Computed values

crystal; space group; functional; remark; result
Co3Mn2Sb3Ta; No. 44; r²SCAN; -; total magnetic moment per formula unit 7.00 μB
BRe; No. 187; GGA-PBEsol; -; total magnetic moment 0.00 μB per formula unit
AsGa8La16N23; No. 3; r2SCAN+rVV10; -; magnetic moment per formula unit 0.00 μB
AlCo2Ni; P4/mmm; rVV10; other calculations of this phase find no net moment; magnetic moment 2.84 μB/formula unit
chalcopyrite lithium gallium ditelluride; -; r2SCAN+rVV10; -; net magnetic moment 0.00 μB/formula unit
BaLa2ZnO5; I4/mcm; r²SCAN; -; net moment 0.00 μB/formula unit
Ca2CuF8La; No. 139; r²SCAN; -; net moment per formula unit 0.00 μB
Cd2I6Sr; No. 162; r2SCAN+rVV10; -; net moment 0.00 μB per formula unit
TlFeB2O6; R-3; LDA+U; not the ground state; magnetic moment 5.0 μB per formula unit
CsF6NaOTe; No. 36; r²SCAN; -; total magnetic moment 0.00 μB per formula unit
NaNb2O7Sr2; No. 139; r²SCAN; -; net magnetic moment per formula unit 0.61 μB
MnO2Rb; No. 62; GGA-PBE; -; total spin moment 0.00 μB/formula unit